Al5Sb3As2 [Cm], +2.25% biaxial strain in the (001) plane | HSE06 hybrid DFT | lowest optical phonon frequency at Γ (imaginary shown as negative): 66.78 cm⁻¹
Cd$_3$Ir$_2$Fe [No. 123], at the lattice parameters of FeIr$_2$Al$_3$ | r2SCAN meta-GGA | lowest optical phonon frequency at Γ (imaginary shown as negative): 121.5 cm⁻¹
L12 Pd$_3$Ti, +2% equibiaxial strain in (001), other strain components zero | DFT (PBEsol) | lowest optical phonon frequency at Γ (imaginary shown as negative): 123.3 cm⁻¹
B2 AlPd, (001)-plane biaxial strain: -1.2% | HSE06 hybrid DFT (remark: doubtful: the k-mesh, or the interpolation on it, may be too coarse) | lowest optical phonon frequency at Γ (imaginary shown as negative): 230.2 cm⁻¹
Sn2PtS4Se2 [P3m1] | rVV10 | lowest optical phonon frequency at Γ (imaginary shown as negative): 24.93 cm⁻¹
AlInP$_2$ [No. 115] | DFT (PBEsol) | lowest optical phonon frequency at Γ (imaginary shown as negative): 96.49 cm⁻¹ | average κ$_L$ at room temperature: 34.27 W/m·K | κ$_{ph}$(300 K) perpendicular to the c axis: 37.40 W/m·K | lattice thermal conductivity κ$_L$ along c at room temperature: 28.00 W/m·K | average κ$_L$ at room temperature (isotopically pure): 34.35 W/m·K
Ag$_2$AcBS$_4$ [No. 23], uniaxially strained by -2.4% along [100] | HSE06 hybrid DFT | lowest optical phonon frequency at Γ (imaginary shown as negative): 27.24 cm⁻¹
Zn$_3$Cd$_2$S$_2$Se$_3$ [No. 160], +2% equibiaxial strain in (11$\bar{2}$0), other strain components zero | PET-OMAD-S (machine-learned potential) | lowest optical phonon frequency at Γ (imaginary shown as negative): 31.54 cm⁻¹
CuCa$_2$O$_3$ [No. 71] | r2SCAN meta-GGA | lowest optical phonon frequency at Γ (imaginary shown as negative): 165.6 cm⁻¹
BSi$_2$As [No. 122], (001)-plane biaxial strain: +1.5% | optB86b-vdW | lowest optical phonon frequency at Γ (imaginary shown as negative): 145.5 cm⁻¹
CaPdCu4 [F-43m] | PET-OMAD-S (machine-learned potential) | lowest optical phonon frequency at Γ (imaginary shown as negative): 94.44 cm⁻¹
SnIrF6 [R-3] | DFT (PBEsol) | lowest optical phonon frequency at Γ (imaginary shown as negative): 98.97 cm⁻¹
Hf2N2Se [Immm] | DFT (PBEsol) | lowest optical phonon frequency at Γ (imaginary shown as negative): 47.25 cm⁻¹ | direction-averaged optical dielectric constant: 8.551 | average κ$_L$ at room temperature: 9.755 W/m·K | average κ$_L$ at room temperature (isotopically pure): 9.906 W/m·K | long-wavelength index of refraction (isotropic average): 2.924
Al$_2$GaN$_3$ [No. 139], under 20 GPa pressure | DFT (PBEsol) | lowest optical phonon frequency at Γ (imaginary shown as negative): 218.0 cm⁻¹ | average κ$_L$ at room temperature: 51.92 W/m·K | κ$_{ph}$(300 K) perpendicular to the c axis: 58.31 W/m·K | average κ$_L$ at room temperature (isotopically pure): 52.53 W/m·K
LaHgS2 [Pmma], on the lattice of LaAuS2 | MACE-MPA-0 (machine-learned potential) | lowest optical phonon frequency at Γ (imaginary shown as negative): -101.3 cm⁻¹
GaTi$_4$C$_2$Se [No. 187] | DFT (PBEsol) | lowest optical phonon frequency at Γ (imaginary shown as negative): 101.0 cm⁻¹
ZnHg$_4$Se$_2$Te$_3$ [No. 160], (11$\bar{2}$0)-plane biaxial strain: -2% | PET-OMat-S+D3(BJ) (machine-learned potential) | lowest optical phonon frequency at Γ (imaginary shown as negative): 11.56 cm⁻¹
Pt$_{13}$Pd$_2$ [No. 2] | EAM (force field) | lowest optical phonon frequency at Γ (imaginary shown as negative): 72.17 cm⁻¹
BeBa$_3$N$_2$Se [No. 123] | DFT (PBEsol) | lowest optical phonon frequency at Γ (imaginary shown as negative): -136.4 cm⁻¹
CuRh$_2$Hf [No. 123] | HSE06 hybrid DFT | lowest optical phonon frequency at Γ (imaginary shown as negative): 119.4 cm⁻¹
MoYN$_3$ [No. 40], (010)-plane biaxial strain: -1.5% | r2SCAN meta-GGA | lowest optical phonon frequency at Γ (imaginary shown as negative): 89.57 cm⁻¹ | direction-averaged optical dielectric constant: 7.636 | long-wavelength index of refraction (isotropic average): 2.763
CuNa$_2$KO$_2$ [No. 139] | DFT (PBEsol) | lowest optical phonon frequency at Γ (imaginary shown as negative): 92.29 cm⁻¹ | direction-averaged optical dielectric constant: 3.503 | long-wavelength index of refraction (isotropic average): 1.872 | extraordinary minus ordinary refractive index: 0.083
CoNi5 [P-6m2] | EAM (force field) | lowest optical phonon frequency at Γ (imaginary shown as negative): 64.75 cm⁻¹
CrMo$_2$VO$_6$ [No. 146], under 2 GPa pressure | DFT (PBEsol) | lowest optical phonon frequency at Γ (imaginary shown as negative): 221.5 cm⁻¹
Cd$_2$SrRb$_2$S$_4$ [No. 12], (001)-plane biaxial strain: -1% | r2SCAN meta-GGA | lowest optical phonon frequency at Γ (imaginary shown as negative): 48.16 cm⁻¹ | direction-averaged optical dielectric constant: 4.085 | long-wavelength index of refraction (isotropic average): 2.021
wurtzite MgSe | PET-OMat-S (machine-learned potential) | lowest optical phonon frequency at Γ (imaginary shown as negative): 57.19 cm⁻¹
GaCu$_2$Rh [No. 123], ε = +3% along [110], all other strain components zero | DFT (PBEsol) | lowest optical phonon frequency at Γ (imaginary shown as negative): 138.6 cm⁻¹
PdNbGe [No. 186] | DFT (PBEsol) | lowest optical phonon frequency at Γ (imaginary shown as negative): 86.57 cm⁻¹
Mn$_2$Ge [No. 194], (0001)-plane biaxial strain: -0.5% | r2SCAN meta-GGA | lowest optical phonon frequency at Γ (imaginary shown as negative): 123.9 cm⁻¹
Ir$_5$Ge [No. 12] | PET-MAD-S 1.6 (machine-learned potential) | lowest optical phonon frequency at Γ (imaginary shown as negative): 53.89 cm⁻¹
MgNbCu4 [F-43m] | PET-OMat-S (machine-learned potential) | lowest optical phonon frequency at Γ (imaginary shown as negative): 94.05 cm⁻¹
Lu2BiAsO8 [C2], +2.4% biaxial strain in the (001) plane | r2SCAN meta-GGA (remark: doubtful: the cells may differ in a second way, such as a distortion that only some of them made, so their differences needn't come from the stated change) | lowest optical phonon frequency at Γ (imaginary shown as negative): 76.55 cm⁻¹ | direction-averaged optical dielectric constant: 4.593